Computed values

[TASK] Be2SiP2S (I-4m2): computed band gap E_g = 2.05 eV
[HSE06 hybrid DFT] WTeSe (P-3m1): computed band gap E_g = 1.17 eV
[HSE06 hybrid DFT] LiYMo2O8 (I-4): computed band gap E_g = 4.62 eV
[HSE06 hybrid DFT] MgAu2SiSe4 (No. 31): computed band gap E_g = 2.11 eV
[r2SCAN meta-GGA] Lu4Hf3O12 (110) (No. 2), 7.8 Å thick: computed band gap E_g = 4.23 eV
[HSE06 hybrid DFT] Ag2GeTeS2 (No. 44): computed band gap E_g = 0.98 eV
[r2SCAN meta-GGA] La2AgP2O (C2/m): computed band gap E_g = 0.35 eV
[HSE06 hybrid DFT] MgZnHfTiN4 (No. 10), -1.2% isotropic strain within the (001) plane: computed band gap E_g = 1.74 eV
[PBEsol+DMFT] Ta2Mn3Al (No. 123), -3.6% biaxial (110) strain at constant perpendicular cell length: computed band gap E_g = 0.00 eV
[DFT (PBEsol)] AgMgZnGaS4 (No. 82): computed band gap E_g = 1.78 eV
[HSE06 hybrid DFT] ZnReF6 (R-3): computed band gap E_g = 4.05 eV
[HISS] BaSrCdB2O6 (No. 8): computed band gap E_g = 5.90 eV
[HSE06 hybrid DFT] Li4CrF7 (F-43m): computed band gap E_g = 5.68 eV
[HISS] Zr5Ru (Cmmm), on the lattice of Nb5Ru: computed band gap E_g = 0.00 eV
[DFT (PBEsol)] Cd2Ta3O8 (No. 12): computed band gap E_g = 0.00 eV
[HSEsol] In23NbSb8S48 (Pm): computed band gap E_g = 0.88 eV